Simulation summary

Pt2Ge3Si (Aem2) was studied in r2SCAN, where its volume of the unit cell (24 atoms) equals 409.0 Å³. Within PBEsol, FrRb2NbTe4 (I-42m) is found to have a unit cell volume (Z = 2) of 698.5 Å³. YSiAsO6 (P312) was studied in r2SCAN, where its unit cell volume equals 96.30 Å³, its number of atoms in the cell equals 9 and its volume per atom equals 10.70 Å³. VNiSi (F-43m) was studied in PBEsol, where its unit cell volume equals 159.4 Å³ and its number of atoms in the cell equals 12. CaAg2As2 (I4/mmm) was studied in r2SCAN, where its cell volume V (10 atoms) equals 211.6 Å³. Au3Hg2In3Se8 (P-4) was studied in PBEsol, where its unit cell volume (Z = 1) equals 440.5 Å³ and its volume per atom equals 27.53 Å³. Within PBEsol, Pd3TiS4 (Pm-3n) is found to have a cell volume (Z = 2) of 273.1 Å³. Within r2SCAN+U, Na5LiNi2(CO3)2(PO4)2 (Pm) is found to have a volume of the unit cell of 291.5 Å³ and a number of atoms in the cell of 26. InGaAl2P4 (R3m) was studied in MACE-MPA-0 (machine-learned potential), where its conventional cell volume (hexagonal axes, 24 atoms) equals 531.9 Å³. Within r2SCAN+rVV10, C15H8BrNS2 (P-1) is found to have a volume of the conventional unit cell (54 atoms) of 632.3 Å³ and a volume per atom of 11.71 Å³. W2TiMoSe8 (Pmm2) was studied in GFN1-xTB (tight binding) (remark: doubtful: it relaxed to a cell whose proportions differ from the given one's by over 8%), where its unit cell volume equals 227.8 Å³ and its number of atoms in the cell equals 12. Within MACE-MPA-0 (machine-learned potential), ZrTaW4N6 (P3m1) is found to have a unit cell volume of 126.5 Å³ and a number of formula units Z of 1.